| formula | symmetry | method | remark | result |
|---|---|---|---|---|
| Cs2PbNiF6 | Fm-3m, no. 225 | r2SCAN+U | - | site magnetic moment (max.) 1.75 μ_B; magnetisation μ0M 0.00 T; magnetic energy difference ΔE = E_other − EFM (lowest-energy other order) -2.7 meV per magnetic atom |
| CrVO3 | Ibca | r2SCAN+U | the magnetic order is undecided | site magnetic moment (max.) 2.46 μ_B; magnetisation μ0M 0.69 T; magnetic energy difference ΔE = E_other − EFM (lowest-energy other order) -1 meV per magnetic atom |
| MnFe3Si2 | P-3m1, no. 164 | r²SCAN | - | site magnetic moment (max.) 3.24 μ_B; magnetisation μ0M 1.60 T; modulus of the electron spin polarization P(EF) 35 %; magnetic energy difference ΔE = E_other − EFM (lowest-energy other order) 34 meV per magnetic atom |
| Ba3Os2O7 | I4/mmm, no. 139 | r2SCAN+rVV10 | the magnetic order is undecided | site magnetic moment (max.) 0.94 μ_B; magnetisation μ0M 0.27 T; modulus of the electron spin polarization P(EF) 74 %; magnetic energy difference ΔE = E_other − EFM (lowest-energy other order) 0.0 meV per magnetic atom |
| LaAcNiO4 | Cmc21, no. 36 | r²SCAN | - | site magnetic moment (max.) 1.52 μ_B; magnetisation μ0M 0.00 T; magnetic energy difference ΔE = E_other − EFM (lowest-energy other order) -184.4 meV per magnetic atom |
| Ti3HgO | Pm-3m, no. 221 | r²SCAN | - | site magnetic moment (max.) 0.63 μ_B; modulus of the electron spin polarization P(EF) 0.0 % |
| Mn7ZrO12 | Immm, no. 71 | r²SCAN | - | site magnetic moment (max.) 4.04 μ_B; magnetisation μ0M 1.10 T; modulus of the electron spin polarization P(EF) 99 %; magnetic energy difference ΔE = E_other − EFM (lowest-energy other order) -15 meV per magnetic atom |
| YbCO | C2/m | r2SCAN+rVV10 | the magnetic order is undecided | site magnetic moment (max.) 0.92 μ_B; magnetisation μ0M 0.29 T; magnetic energy difference ΔE = E_other − EFM (lowest-energy other order) 0.0 meV per magnetic atom |
| MnNiGaSb | P3m1 | r2SCAN+rVV10 | - | site magnetic moment (max.) 3.70 μ_B; magnetisation μ0M 0.00 T; modulus of the electron spin polarization P(EF) 0.0 %; magnetic energy difference ΔE = E_other − EFM (lowest-energy other order) -82.9 meV per magnetic atom |
| Rb3CrTeF5 | C2/m | r2SCAN+U | - | site magnetic moment (max.) 2.35 μ_B; magnetisation μ0M 0.00 T; magnetic energy difference ΔE = E_other − EFM (lowest-energy other order) -1 meV per magnetic atom |
| Tl2VBr5 | Cmcm, no. 63 | r2SCAN+U+rVV10 | - | site magnetic moment (max.) 1.86 μ_B; magnetisation μ0M 0.00 T; magnetic energy difference ΔE = E_other − EFM (lowest-energy other order) -1 meV per magnetic atom |
| Cs3NiO2(O2)2 | P-1, no. 2 | r2SCAN+U | - | site magnetic moment (max.) 0.81 μ_B; magnetisation μ0M 0.15 T; magnetic energy difference ΔE = E_other − EFM (lowest-energy other order) 8 meV per magnetic atom |